{"compound": "BaLaNSe", "space_group": "Pca21", "method": "PET-OMat-S (machine-learned potential)", "unit cell volume [Å³]": 493.7, "number of atoms in the cell": 16, "volume per atom [Å³]": 30.86}
{"compound": "BeInAl₂SiN₅", "space_group": "P2₁", "method": "HSE06 hybrid DFT", "unit cell volume (Z = 2) [Å³]": 206.8}
{"compound": "Pt3Ga2Te2", "space_group": "R-3m", "method": "DFT (PBEsol)", "unit cell volume (hexagonal axes) [Å³]": 399.2, "number of formula units Z": 3}
{"compound": "Na2Mn(SeO4)2·2H2O", "space_group": "P21/c", "method": "r²SCAN+U", "unit cell volume [Å³]": 426.7, "number of atoms in the cell": 38}
{"compound": "CuMnCrO₄", "space_group": "Imma", "method": "r²SCAN+U", "unit cell volume (28 atoms) [Å³]": 288.4}
{"compound": "AgIn₂S₃I", "space_group": "Cm", "method": "HSE06 hybrid DFT", "unit cell volume [Å³]": 404.1, "number of atoms in the cell": 14}
{"compound": "Ta₃Nb₃Sn₂", "space_group": "Pmm2", "method": "r2SCAN meta-GGA", "unit cell volume [Å³]": 148.7, "number of formula units Z": 1, "volume per atom [Å³]": 18.59}
{"compound": "SnSiGe₂", "space_group": "Pmm2", "method": "HSE06 hybrid DFT", "unit cell volume [Å³]": 199.6, "number of formula units Z": 2}